We ran r2SCAN with HSE06 band edges on a P-on-Ge antisite in AgGeSiP<sub>3</sub> in #8 and found that its no. of unpaired electrons for defect charge 0 is 1 and its no. of unpaired electrons for defect charge -1 is 0.00.
When O on S's site in La2S3 in Pnma (site 4c at 0.01 0.25 0.39) is calculated with r2SCAN+rVV10 with HSE06 band edges, the no. of unpaired electrons for defect charge +1 is 1 and the no. of unpaired electrons for defect charge 0 is 0.00.
We ran r2SCAN+rVV10 with HSE06 band edges on substitutional O on the Te site in K<sub>2</sub>Te<sub>3</sub> in #62 (multiplicity 4, Wyckoff letter c, fractional position 0.24, 0.25, 0.79) (remark: further charges may be stable) and found that its no. of unpaired electrons for defect charge +1 is 1, its no. of unpaired electrons for defect charge 0 is 0.00 and its no. of unpaired electrons for defect charge -2 is 0.00.
When substitutional N on the O site in Bi<sub>6</sub>MgO<sub>8</sub>(SO<sub>4</sub>)<sub>2</sub> in #5 (multiplicity 4, Wyckoff letter c, fractional position 0.12, 0.68, 0.17) is calculated with r2SCAN with HSE06 band edges, the no. of unpaired electrons for defect charge +3 is 0.00, the no. of unpaired electrons for defect charge +2 is 1, the no. of unpaired electrons for defect charge +1 is 0.00 and the no. of unpaired electrons for defect charge -1 is 0.00.
When Al on Ge's site in Ge(SeO3)2 in P21/c is calculated with r2SCAN with HSE06 band edges, the no. of unpaired electrons for defect charge +2 is 1, the no. of unpaired electrons for defect charge 0 is 1 and the no. of unpaired electrons for defect charge -1 is 0.00.
When an Au interstitial in Ba<sub>4</sub>AgAuO<sub>6</sub> in #63 is calculated with r2SCAN with HSE06 band edges (remark: further charges may be stable), the no. of unpaired electrons for defect charge +1 is 0.00, the no. of unpaired electrons for defect charge 0 is 1 and the no. of unpaired electrons for defect charge -1 is 0.00.
When substitutional Li on the Sr site in ordered Sr<sub>0.25</sub>Ca<sub>0.75</sub>O in #221 is calculated with r2SCAN with HSE06 band edges (remark: further charges may be stable), the no. of unpaired electrons for defect charge 0 is 1 and the no. of unpaired electrons for defect charge -1 is 0.00.
When substitutional Se on the P site in BeP<sub>2</sub> in #15 (on the 8f position with (x, y, z) = (0.17, 0.06, 0.92)) is calculated with r2SCAN with HSE06 band edges, the no. of unpaired electrons for defect charge +1 is 0.00 and the no. of unpaired electrons for defect charge 0 is 1.
We ran r2SCAN with HSE06 band edges on a Sr monovacancy in SrMgZnF<sub>6</sub> in #163 (remark: further charges may be stable) and found that its no. of unpaired electrons for defect charge -1 is 1 and its no. of unpaired electrons for defect charge -2 is 0.00.
When a Se monovacancy in ordered MoSe<sub>0.5</sub>S<sub>1.5</sub> in #156 is calculated with r2SCAN+rVV10 with HSE06 band edges, the no. of unpaired electrons for defect charge 0 is 0.00 and the no. of unpaired electrons for defect charge -1 is 1.
We ran r2SCAN with HSE06 band edges on substitutional La on the Zr site in ZrO<sub>2</sub> in #29 and found that its no. of unpaired electrons for defect charge +1 is 0.00, its no. of unpaired electrons for defect charge 0 is 1 and its no. of unpaired electrons for defect charge -1 is 0.00.
We ran r2SCAN with HSE06 band edges on substitutional Sr on the Ag site in Ag<sub>2</sub>MgSnS<sub>4</sub> in #111 (remark: further charges may be stable) and found that its no. of unpaired electrons for defect charge +1 is 0.00 and its no. of unpaired electrons for defect charge 0 is 1.
When substitutional S on the F site in Mg<sub>2</sub>(BO<sub>3</sub>)F in #62 is calculated with r2SCAN with HSE06 band edges (remark: further charges may be stable), the no. of unpaired electrons for defect charge +3 is 0.00, the no. of unpaired electrons for defect charge +1 is 0.00, the no. of unpaired electrons for defect charge 0 is 1 and the no. of unpaired electrons for defect charge -1 is 0.00.
We ran r2SCAN with HSE06 band edges on interstitial Lu in Lu2O3 in Ia-3 (remark: further charges may be stable) and found that its no. of unpaired electrons for defect charge +3 is 0.00, its no. of unpaired electrons for defect charge +2 is 1 and its no. of unpaired electrons for defect charge +1 is 0.00.
We ran r2SCAN with HSE06 band edges on a F monovacancy in Rb<sub>2</sub>NaAl<sub>6</sub>F<sub>21</sub> in #5 (multiplicity 4, Wyckoff letter c, fractional position 0.14, 0.72, 0.12) (remark: By its imaginary polar vibration the perfect crystal would distort at 0 K, and these numbers are for the undistorted form) and found that its no. of unpaired electrons for defect charge +1 is 0.00, its no. of unpaired electrons for defect charge 0 is 1 and its no. of unpaired electrons for defect charge -1 is 0.00.
We ran r2SCAN with HSE06 band edges on substitutional Pb on the Ga site in beta-Ga<sub>2</sub>O<sub>3</sub> in #12 (on the 4i (0.34, 0, 0.19) site) and found that its no. of unpaired electrons for defect charge +1 is 0.00, its no. of unpaired electrons for defect charge 0 is 1 and its no. of unpaired electrons for defect charge -1 is 0.00.
We ran r2SCAN with HSE06 band edges on a B monovacancy in BiSc(BO<sub>3</sub>)<sub>2</sub> in #148 (remark: further charges may be stable) and found that its no. of unpaired electrons for defect charge +2 is 1, its no. of unpaired electrons for defect charge +1 is 0.00 and its no. of unpaired electrons for defect charge -3 is 0.00.
We ran r2SCAN with HSE06 band edges on a S interstitial in ordered Mg<sub>0.5</sub>Zn<sub>0.5</sub>S in #115 and found that its no. of unpaired electrons for defect charge +1 is 1, its no. of unpaired electrons for defect charge 0 is 0.00 and its no. of unpaired electrons for defect charge -2 is 0.00.
We ran r2SCAN with HSE06 band edges on substitutional Ni on the Ag site in Ag<sub>3</sub>NSeO<sub>3</sub> in #161 and found that its no. of unpaired electrons for defect charge +1 is 2 and its no. of unpaired electrons for defect charge 0 is 1.
We ran r2SCAN with HSE06 band edges on a Sc interstitial in ZnSc<sub>2</sub>O<sub>4</sub> in #227 (remark: further charges may be stable) and found that its no. of unpaired electrons for defect charge +3 is 0.00, its no. of unpaired electrons for defect charge +2 is 1 and its no. of unpaired electrons for defect charge +1 is 0.00.
When interstitial S in zinc-blende BeS in F-43m is calculated with r2SCAN with HSE06 band edges, the no. of unpaired electrons for defect charge +2 is 0.00, the no. of unpaired electrons for defect charge +1 is 1 and the no. of unpaired electrons for defect charge 0 is 0.00.
When substitutional N on the O site in BaSr<sub>2</sub>O<sub>3</sub> in #71 (Wyckoff 4j, x = 0.5, y = 0, z = 0.18) is calculated with r2SCAN with HSE06 band edges, the no. of unpaired electrons for defect charge +1 is 2, the no. of unpaired electrons for defect charge 0 is 1 and the no. of unpaired electrons for defect charge -1 is 0.00.
When substitutional Mn on the Zr site in Bi<sub>2</sub>PdZrO<sub>6</sub> in #5 is calculated with r2SCAN with HSE06 band edges (remark: further charges may be stable; Its formation energy is below zero at every Fermi level, so either the crystal takes up this defect in bulk, or a competing phase that would limit it isn't listed), the no. of unpaired electrons for defect charge 0 is 3, the no. of unpaired electrons for defect charge -1 is 4 and the no. of unpaired electrons for defect charge -3 is 4.
When substitutional C on the O site in Ag<sub>2</sub>GeO<sub>3</sub> in #19 (site 4a: 0.19 0.64 0.71) is calculated with r2SCAN with HSE06 band edges, the no. of unpaired electrons for defect charge +2 is 0.00, the no. of unpaired electrons for defect charge +1 is 1 and the no. of unpaired electrons for defect charge 0 is 2.